First-principles data

formula, symmetry, functional, remark, result
Hf3Pt4Bi2Sb2, "I-42m, no. 121", r2SCAN shifted to the HSE06 gap, -, calculated absorption edge offset above Eg 0.66 eV; direct absorption onset at α = 10 μm⁻¹ 1.66 eV; α_dir(589 nm) 34 per μm; maximum theoretical PV efficiency for a 0.5-micrometer-thick absorber (direct absorption only) 12.7 %
Li3Nb4O12, "P1, no. 1", r2SCAN shifted to the HSE06 gap, -, calculated absorption edge offset above Eg 0.09 eV; direct absorption onset at α = 10 μm⁻¹ 5.30 eV; α_dir(589 nm) 0.49 per μm; maximum theoretical PV efficiency for a 0.5-micrometer-thick absorber (direct absorption only) 18.7 %
Dy2GeAt2, "R-3m, no. 166", r2SCAN+rVV10 shifted to the HSE06 gap, 4f levels left out, calculated absorption edge offset above Eg 0.47 eV; direct absorption onset at α = 10 μm⁻¹ 0.99 eV; α_dir(589 nm) 34 per μm; maximum theoretical PV efficiency for a 0.5-micrometer-thick absorber (direct absorption only) 9.8 %
PbNp2O8, "C2/m, no. 12", r2SCAN shifted to the HSE06 gap, -, calculated absorption edge offset above Eg 0.24 eV; direct absorption onset at α = 10 μm⁻¹ 2.79 eV; α_dir(589 nm) 0.00 per μm; maximum theoretical PV efficiency for a 0.5-micrometer-thick absorber (direct absorption only) 14.1 %
Ag2CuF4, "C2/m, no. 12", r2SCAN shifted to the HSE06 gap, -, calculated absorption edge offset above Eg 0.43 eV; direct absorption onset at α = 10 μm⁻¹ 3.44 eV; α_dir(589 nm) 0.00 per μm; maximum theoretical PV efficiency for a 0.5-micrometer-thick absorber (direct absorption only) 4.6 %
RuOF3, P212121, r2SCAN shifted to the HSE06 gap, -, calculated absorption edge offset above Eg 0.09 eV; direct absorption onset at α = 10 μm⁻¹ 2.63 eV; α_dir(589 nm) 0.00 per μm; maximum theoretical PV efficiency for a 0.5-micrometer-thick absorber (direct absorption only) 13.2 %
Na2LaBiO4, "P2/m, no. 10", r2SCAN shifted to the HSE06 gap with spin–orbit coupling, -, calculated absorption edge offset above Eg 0.53 eV; direct absorption onset at α = 10 μm⁻¹ 3.80 eV; α_dir(589 nm) 0.00 per μm; maximum theoretical PV efficiency for a 0.5-micrometer-thick absorber (direct absorption only) 4.2 %
Ba4U3O10, "C2, no. 5", r2SCAN+U shifted to the HSE06 gap, -, calculated absorption edge offset above Eg 0.39 eV; direct absorption onset at α = 10 μm⁻¹ 5.66 eV; α_dir(589 nm) 1.1 per μm; maximum theoretical PV efficiency for a 0.5-micrometer-thick absorber (direct absorption only) 17.5 %
Ca2AsP, "P-6m2, no. 187", r2SCAN+rVV10 shifted to the HSE06 gap, -, calculated absorption edge offset above Eg 0.08 eV; direct absorption onset at α = 10 μm⁻¹ 2.20 eV; maximum theoretical PV efficiency for a 0.5-micrometer-thick absorber (direct absorption only) 21.1 %
RbTaOI4, "C2, no. 5", r2SCAN+rVV10 shifted to the HSE06 gap, -, calculated absorption edge offset above Eg 0.43 eV; direct absorption onset at α = 10 μm⁻¹ 2.41 eV; α_dir(589 nm) 0.62 per μm; maximum theoretical PV efficiency for a 0.5-micrometer-thick absorber (direct absorption only) 17.1 %
K3NaCe3S8, "R-3m, no. 166", r2SCAN+rVV10 shifted to the HSE06 gap, -, calculated absorption edge offset above Eg 0.11 eV; direct absorption onset at α = 10 μm⁻¹ 2.28 eV; α_dir(589 nm) 4.4 per μm; maximum theoretical PV efficiency for a 0.5-micrometer-thick absorber (direct absorption only) 20.4 %
CsPd2S3, "R-3m, no. 166", r2SCAN+rVV10 shifted to the HSE06 gap, -, calculated absorption edge offset above Eg 0.04 eV; direct absorption onset at α = 10 μm⁻¹ 2.04 eV; α_dir(589 nm) 19 per μm; maximum theoretical PV efficiency for a 0.5-micrometer-thick absorber (direct absorption only) 25.5 %
LaPuN3, "P-1, no. 2", r2SCAN shifted to the HSE06 gap, -, calculated absorption edge offset above Eg 0.18 eV; direct absorption onset at α = 10 μm⁻¹ 2.10 eV; α_dir(589 nm) 10 per μm; maximum theoretical PV efficiency for a 0.5-micrometer-thick absorber (direct absorption only) 24.9 %
BiFeVO5, "P-1, no. 2", r2SCAN+U shifted to the HSE06 gap, -, calculated absorption edge offset above Eg 0.10 eV; direct absorption onset at α = 10 μm⁻¹ 3.69 eV; α_dir(589 nm) 0.00 per μm; maximum theoretical PV efficiency for a 0.5-micrometer-thick absorber (direct absorption only) 13.5 %
IrI2Cl, "C2/m, no. 12", r2SCAN+rVV10 shifted to the HSE06 gap, -, calculated absorption edge offset above Eg 0.44 eV; direct absorption onset at α = 10 μm⁻¹ 2.97 eV; α_dir(589 nm) 0.00 per μm; maximum theoretical PV efficiency for a 0.5-micrometer-thick absorber (direct absorption only) 8.5 %
Fr2Zn2Se3, "C2/m, no. 12", r2SCAN+rVV10 shifted to the HSE06 gap, -, calculated absorption edge offset above Eg 0.26 eV; direct absorption onset at α = 10 μm⁻¹ 3.59 eV; α_dir(589 nm) 0.31 per μm; maximum theoretical PV efficiency for a 0.5-micrometer-thick absorber (direct absorption only) 15.3 %
NaNbSeS, "P63mc, no. 186", r2SCAN shifted to the HSE06 gap, -, calculated absorption edge offset above Eg 0.62 eV; direct absorption onset at α = 10 μm⁻¹ 1.67 eV; α_dir(589 nm) 32 per μm; maximum theoretical PV efficiency for a 0.5-micrometer-thick absorber (direct absorption only) 16.0 %
ottemannite tin sesquisulfide, "Pnma, no. 62", r2SCAN+rVV10 shifted to the HSE06 gap, -, calculated absorption edge offset above Eg 0.15 eV; direct absorption onset at α = 10 μm⁻¹ 2.52 eV; α_dir(589 nm) 2.5 per μm; maximum theoretical PV efficiency for a 0.5-micrometer-thick absorber (direct absorption only) 25.3 %
BaAg2Hg2O4, "P4/nbm, no. 125", r2SCAN shifted to the HSE06 gap, -, calculated absorption edge offset above Eg 0.64 eV; direct absorption onset at α = 10 μm⁻¹ 3.39 eV; α_dir(589 nm) 0.00 per μm; maximum theoretical PV efficiency for a 0.5-micrometer-thick absorber (direct absorption only) 7.1 %
YScIrO6, "P-31c, no. 163", r2SCAN shifted to the HSE06 gap, -, calculated absorption edge offset above Eg 0.25 eV; direct absorption onset at α = 10 μm⁻¹ 2.19 eV; α_dir(589 nm) 4.7 per μm; maximum theoretical PV efficiency for a 0.5-micrometer-thick absorber (direct absorption only) 21.4 %
BeSiAsP, "Cc, no. 9", r2SCAN shifted to the HSE06 gap, -, calculated absorption edge offset above Eg 1.27 eV; direct absorption onset at α = 10 μm⁻¹ 3.66 eV; α_dir(589 nm) 0.0070 per μm; maximum theoretical PV efficiency for a 0.5-micrometer-thick absorber (direct absorption only) 3.1 %
Tl3YBi2S6, "C2/m, no. 12", r2SCAN+rVV10 shifted to the HSE06 gap, -, calculated absorption edge offset above Eg 0.60 eV; direct absorption onset at α = 10 μm⁻¹ 2.55 eV; α_dir(589 nm) 0.87 per μm; maximum theoretical PV efficiency for a 0.5-micrometer-thick absorber (direct absorption only) 13.7 %
Cs2NbI4F2, I4/mmm, r2SCAN+rVV10 shifted to the HSE06 gap, -, calculated absorption edge offset above Eg 0.24 eV; direct absorption onset at α = 10 μm⁻¹ 2.99 eV; α_dir(589 nm) 0.00 per μm; maximum theoretical PV efficiency for a 0.5-micrometer-thick absorber (direct absorption only) 1.9 %
Sc2PdPtSb2, "Pm, no. 6", r2SCAN shifted to the HSE06 gap, -, calculated absorption edge offset above Eg 0.82 eV; direct absorption onset at α = 10 μm⁻¹ 1.56 eV; α_dir(589 nm) 31 per μm; maximum theoretical PV efficiency for a 0.5-micrometer-thick absorber (direct absorption only) 10.0 %